DFT results

[HSE06 hybrid DFT] BaBiBr₃Sr₂ (space group P4/mmm, tetragonal): volume of the conventional unit cell (Z = 1) = 290.4 Å³